Calculated properties

PBEsol predicts that monoclinic Sr₄Sn₄AsP₃ (Cm, no. 8) has a crystal density of 4.965 g/cc, a mean nearest-neighbor separation of 2.800 angstrom, a lattice parameter a of 8.336 angstrom, a unit-cell edge length b of 8.355 angstrom, a c-axis length of 9.765 angstrom and an interaxial angle β in the conventional cell of 102.3 °.
r2SCAN predicts that rhombohedral Ba₃Ca₃Bi₂SbH₃ (R32, no. 155) has a softest optical mode frequency at q = 0 (negative if unstable) of 39.96 cm-1.
r2SCAN gives orthorhombic ScNiRu (Imma, no. 74) an interband contribution to ε_2 at 0.5 eV of 84, an interband contribution to ε_2 at 0.75 eV of 61, an interband contribution to ε_2 at 1 eV of 52, an interband contribution to ε_2 at 1.25 eV of 43, an interband contribution to ε_2 at 1.5 eV of 39 and an interband contribution to ε_2 at 2 eV of 30.
HSE06 gives orthorhombic YSF (Pnma, no. 62) a theoretical electronic band gap of 4.17 eV.